MnCoAl2 (I4/mmm), (112) slab; r²SCAN; F adsorption energy (r2SCAN) -1.242 eV